DFT results

Task: estimate the r²SCAN+rVV10 result for cubic KBaCePaO6 [F-43m].
Answer: volume of the conventional unit cell (Z = 4) 678.4 Å³

Task: estimate the r²SCAN+rVV10 result for orthorhombic Ba2BiAs2 [Immm].
Answer: volume of the conventional unit cell 314.3 Å³, number of formula units Z 2 and volume per atom 31.43 Å³

Q: What does PET-OMat-S (machine-learned potential) give for orthorhombic ZrNbSb [Fmmm]?
A: The volume of the conventional unit cell is 512.9 Å³ and the number of atoms in the cell is 24.

Task: estimate the r²SCAN+rVV10 result for orthorhombic Sr3CdO4 [Cmmm].
Answer: volume of the conventional unit cell 253.6 Å³ and number of formula units Z 2

Task: estimate the HSE result for cubic WZn6 [Fm-3m].
Answer: volume of the conventional unit cell 455.3 Å³ and number of atoms in the cell 28

Q: What does r²SCAN give for monoclinic GaF2 [C2/c]?
A: The volume of the conventional unit cell is 320.4 Å³ and the number of formula units Z is 8.

Q: What does LDA give for trigonal C2H [P-3m1]?
A: The volume of the conventional unit cell (Z = 2) is 36.18 Å³ and the volume per atom is 6.030 Å³.

Q: What does GGA-PBE give for trigonal Os7ZnB2 [P-3m1]?
A: The volume of the conventional unit cell (Z = 2) is 255.6 Å³ and the volume per atom is 12.78 Å³.

Q: What does GGA-PBEsol give for cubic CrFeCoSi [F-43m]?
A: The volume of the conventional unit cell is 170.5 Å³ and the number of formula units Z is 4.

Task: estimate the r²SCAN+SOC result for tetragonal LaPdGa2Si [I4mm].
Answer: volume of the conventional unit cell 194.4 Å³ and number of formula units Z 2

Q: What does HSE give for tetragonal Ti2TaRh3 [P4/mmm]?
A: The volume of the conventional unit cell is 89.23 Å³ and the number of formula units Z is 1.

Q: What does PET-OMat-S (machine-learned potential) give for tetragonal ordered AlP0.5As0.5 [P-4m2]?
A: The volume of the conventional unit cell is 88.61 Å³ and the number of atoms in the cell is 4.

Task: estimate the GGA-PBE result for orthorhombic SbNbO4 [Pnna].
Answer: volume of the conventional unit cell 340.6 Å³ and number of atoms in the cell 24

Q: What does GGA-PBEsol give for rhombohedral Sr2In3GaO8 [R-3m]?
A: The volume of the conventional unit cell (hexagonal axes) is 604.3 Å³ and the number of atoms in the cell is 42.

Q: What does r²SCANh give for OsTe2 [Pa-3]?
A: The volume of the conventional unit cell (Z = 4) is 264.4 Å³.

Task: estimate the GGA-PBEsol result for trigonal Ce2TiO6 [P-3m1].
Answer: volume of the conventional unit cell 106.4 Å³, number of atoms in the cell 9 and volume per atom 11.82 Å³

Task: estimate the r²SCAN result for NbWCo4 [F-43m].
Answer: volume of the conventional unit cell (24 atoms) 303.7 Å³ and volume per atom 12.65 Å³

Q: What does GGA-PBEsol give for La2Pd4CuGa3 [P-4m2]?
A: The volume of the conventional unit cell (Z = 1) is 187.7 Å³.

Q: What does r²SCAN give for cubic NaLi3F4 [Pm-3m]?
A: The volume of the conventional unit cell is 74.31 Å³ and the number of formula units Z is 1.

Q: What does r²SCAN+D3(BJ) give for α-hafnium nitride bromide?
A: The volume of the conventional unit cell is 126.6 Å³ and the number of atoms in the cell is 6.

Q: What does r²SCAN give for tetragonal MgZr2Nb [P4/mmm]?
A: The volume of the conventional unit cell is 85.72 Å³ and the number of formula units Z is 1.

Task: estimate the HSE result for trigonal In3Al3P2As4 [P3m1].
Answer: volume of the conventional unit cell 295.8 Å³ and number of atoms in the cell 12

Q: What does GGA-PBEsol give for monoclinic ScNbS4 [P2/c]?
A: The volume of the conventional unit cell is 233.1 Å³ and the number of formula units Z is 2.

Q: What does PET-OMat-S (machine-learned potential) give for LaAgPt2Al2 [Cccm]?
A: The volume of the conventional unit cell (Z = 4) is 457.4 Å³.